DFT results

r²SCAN gives Zr2Co3CuAl2 (P3m1) (remark: metallic, and in good metals electrons carry most of the heat) a Pugh ratio (K/G) of 1.90, a longitudinal sound velocity of 5.86 km s⁻¹, a shear-wave speed cs of 3.26 km s⁻¹, a Debye sound velocity vD of 3.63 km s⁻¹, a Debye characteristic temperature of 439 K and a minimum lattice thermal conductivity of 1.1 W m-1 K-1.
r²SCAN gives Ti3NbB4 (Amm2) (remark: metallic, and in good metals electrons carry most of the heat) a Pugh ratio (K/G) of 1.13, a longitudinal sound velocity of 9.65 km s⁻¹, a shear-wave speed cs of 6.16 km s⁻¹, a Debye sound velocity vD of 6.77 km s⁻¹, a Debye characteristic temperature of 912 K and a minimum lattice thermal conductivity of 2.5 W m-1 K-1.
r²SCAN predicts that monoclinic Sc6Ge2BiSe3 (C2/m) (remark: metallic, and in good metals electrons carry most of the heat) has a Pugh ratio (K/G) of 1.55, a longitudinal sound velocity of 5.11 km s⁻¹, a shear-wave speed cs of 3.01 km s⁻¹, a Debye sound velocity vD of 3.33 km s⁻¹, a Debye characteristic temperature of 355 K and a minimum lattice thermal conductivity of 0.79 W m-1 K-1.
r2SCAN+rVV10 gives trigonal SnGe2Se3 (P3m1) a Pugh ratio (K/G) of 1.59, a longitudinal sound velocity of 3.50 km s⁻¹, a shear-wave speed cs of 2.05 km s⁻¹, a Debye sound velocity vD of 2.27 km s⁻¹, a Debye characteristic temperature of 234 K and a minimum lattice thermal conductivity of 0.50 W m-1 K-1.
r²SCAN predicts that orthorhombic Ba2CuSi3 (Fmmm) (remark: metallic, and in good metals electrons carry most of the heat) has a Pugh ratio (K/G) of 1.34, a longitudinal sound velocity of 5.03 km s⁻¹, a shear-wave speed cs of 3.07 km s⁻¹, a Debye sound velocity vD of 3.39 km s⁻¹, a Debye characteristic temperature of 344 K and a minimum lattice thermal conductivity of 0.72 W m-1 K-1.
r²SCAN gives tetragonal Y3CoNi2 (P4/mmm) (remark: metallic, and in good metals electrons carry most of the heat) a Pugh ratio (K/G) of 1.89, a longitudinal sound velocity of 4.75 km s⁻¹, a shear-wave speed cs of 2.65 km s⁻¹, a Debye sound velocity vD of 2.95 km s⁻¹, a Debye characteristic temperature of 327 K and a minimum lattice thermal conductivity of 0.78 W m-1 K-1.
r2SCAN+U predicts that triclinic SrMgCo(PO4)2 (P-1) has a Pugh ratio (K/G) of 1.97, a longitudinal sound velocity of 5.90 km s⁻¹, a shear-wave speed cs of 3.25 km s⁻¹, a Debye sound velocity vD of 3.62 km s⁻¹, a Debye characteristic temperature of 474 K and a minimum lattice thermal conductivity of 1.3 W m-1 K-1.
r²SCAN predicts that monoclinic LaY2ScP4 (P2/m) (remark: metallic, and in good metals electrons carry most of the heat) has a Pugh ratio (K/G) of 1.49, a longitudinal sound velocity of 6.16 km s⁻¹, a shear-wave speed cs of 3.66 km s⁻¹, a Debye sound velocity vD of 4.05 km s⁻¹, a Debye characteristic temperature of 423 K and a minimum lattice thermal conductivity of 0.92 W m-1 K-1.
r2SCAN+rVV10 gives C6H6NO8PrS (P-1) a Pugh ratio (K/G) of 2.13, a longitudinal sound velocity of 5.02 km s⁻¹, a shear-wave speed cs of 2.70 km s⁻¹, a Debye sound velocity vD of 3.01 km s⁻¹, a Debye characteristic temperature of 411 K and a minimum lattice thermal conductivity of 1.2 W m-1 K-1.
r²SCAN gives trigonal Tl2ReF6 (P-3m1) a Pugh ratio (K/G) of 3.00, a longitudinal sound velocity of 2.50 km s⁻¹, a shear-wave speed cs of 1.20 km s⁻¹, a Debye sound velocity vD of 1.35 km s⁻¹, a Debye characteristic temperature of 157 K and a minimum lattice thermal conductivity of 0.42 W m-1 K-1.
r²SCAN gives La3ScMg (C2/m) (remark: metallic, and in good metals electrons carry most of the heat) a Pugh ratio (K/G) of 1.62, a longitudinal sound velocity of 2.99 km s⁻¹, a shear-wave speed cs of 1.74 km s⁻¹, a Debye sound velocity vD of 1.93 km s⁻¹, a Debye characteristic temperature of 182 K and a minimum lattice thermal conductivity of 0.36 W m-1 K-1.
r2SCAN+rVV10 gives monoclinic C14H20CoSi2 (P21) a Pugh ratio (K/G) of 1.77, a longitudinal sound velocity of 3.57 km s⁻¹, a shear-wave speed cs of 2.02 km s⁻¹, a Debye sound velocity vD of 2.25 km s⁻¹, a Debye characteristic temperature of 318 K and a minimum lattice thermal conductivity of 0.95 W m-1 K-1.
r²SCAN predicts that cubic Mo3Mn3C (Fd-3m) (remark: metallic, and in good metals electrons carry most of the heat) has a Pugh ratio (K/G) of 1.46, a longitudinal sound velocity of 6.40 km s⁻¹, a shear-wave speed cs of 3.83 km s⁻¹, a Debye sound velocity vD of 4.24 km s⁻¹, a Debye characteristic temperature of 537 K and a minimum lattice thermal conductivity of 1.4 W m-1 K-1.
r²SCAN gives HfGeO4 (I41/a) a Pugh ratio (K/G) of 2.29, a longitudinal sound velocity of 6.68 km s⁻¹, a shear-wave speed cs of 3.51 km s⁻¹, a Debye sound velocity vD of 3.93 km s⁻¹, a Debye characteristic temperature of 537 K and a minimum lattice thermal conductivity of 1.6 W m-1 K-1.
r2SCAN+U+rVV10 predicts that alpha-FeC2O4·2H2O has a Pugh ratio (K/G) of 2.09, a longitudinal sound velocity of 4.71 km s⁻¹, a shear-wave speed cs of 2.54 km s⁻¹, a Debye sound velocity vD of 2.84 km s⁻¹, a Debye characteristic temperature of 405 K and a minimum lattice thermal conductivity of 1.2 W m-1 K-1.
r²SCAN predicts that rhombohedral Ti3RuSe6 (R-3) has a Pugh ratio (K/G) of 1.30, a longitudinal sound velocity of 4.78 km s⁻¹, a shear-wave speed cs of 2.95 km s⁻¹, a Debye sound velocity vD of 3.25 km s⁻¹, a Debye characteristic temperature of 359 K and a minimum lattice thermal conductivity of 0.82 W m-1 K-1.
r²SCAN predicts that rhombohedral Sc2Pd4InSn (R-3m) (remark: metallic, and in good metals electrons carry most of the heat) has a Pugh ratio (K/G) of 3.24, a longitudinal sound velocity of 4.62 km s⁻¹, a shear-wave speed cs of 2.16 km s⁻¹, a Debye sound velocity vD of 2.43 km s⁻¹, a Debye characteristic temperature of 279 K and a minimum lattice thermal conductivity of 0.74 W m-1 K-1.
r²SCAN predicts that orthorhombic Sc2InIrO8 (Cmmm) has a Pugh ratio (K/G) of 2.60, a longitudinal sound velocity of 6.68 km s⁻¹, a shear-wave speed cs of 3.37 km s⁻¹, a Debye sound velocity vD of 3.77 km s⁻¹, a Debye characteristic temperature of 490 K and a minimum lattice thermal conductivity of 1.4 W m-1 K-1.
r²SCAN predicts that monoclinic KSb2O4(PO4) (C2/c) has a Pugh ratio (K/G) of 1.58, a longitudinal sound velocity of 5.93 km s⁻¹, a shear-wave speed cs of 3.47 km s⁻¹, a Debye sound velocity vD of 3.85 km s⁻¹, a Debye characteristic temperature of 479 K and a minimum lattice thermal conductivity of 1.2 W m-1 K-1.
r2SCAN+rVV10 predicts that monoclinic NbSe3 (P21/m) (remark: metallic, and in good metals electrons carry most of the heat) has a Pugh ratio (K/G) of 1.89, a longitudinal sound velocity of 3.80 km s⁻¹, a shear-wave speed cs of 2.12 km s⁻¹, a Debye sound velocity vD of 2.36 km s⁻¹, a Debye characteristic temperature of 253 K and a minimum lattice thermal conductivity of 0.58 W m-1 K-1.
r2SCAN+rVV10 gives orthorhombic CsSm2CuSe4 (Cmcm) a Pugh ratio (K/G) of 1.84, a longitudinal sound velocity of 3.78 km s⁻¹, a shear-wave speed cs of 2.12 km s⁻¹, a Debye sound velocity vD of 2.36 km s⁻¹, a Debye characteristic temperature of 232 K and a minimum lattice thermal conductivity of 0.49 W m-1 K-1.
r²SCAN gives cubic Eu2Sn2O7 (Fd-3m) a Pugh ratio (K/G) of 1.86, a longitudinal sound velocity of 6.33 km s⁻¹, a shear-wave speed cs of 3.54 km s⁻¹, a Debye sound velocity vD of 3.94 km s⁻¹, a Debye characteristic temperature of 497 K and a minimum lattice thermal conductivity of 1.3 W m-1 K-1.
r²SCAN predicts that tetragonal V4Mn5Ga (P4/mmm) (remark: metallic, and in good metals electrons carry most of the heat) has a Pugh ratio (K/G) of 1.16, a longitudinal sound velocity of 5.53 km s⁻¹, a shear-wave speed cs of 3.50 km s⁻¹, a Debye sound velocity vD of 3.85 km s⁻¹, a Debye characteristic temperature of 480 K and a minimum lattice thermal conductivity of 1.2 W m-1 K-1.
r2SCAN+rVV10 gives monoclinic Cd2Sn2SbP3 (C2) a Pugh ratio (K/G) of 2.19, a longitudinal sound velocity of 4.33 km s⁻¹, a shear-wave speed cs of 2.31 km s⁻¹, a Debye sound velocity vD of 2.58 km s⁻¹, a Debye characteristic temperature of 255 K and a minimum lattice thermal conductivity of 0.55 W m-1 K-1.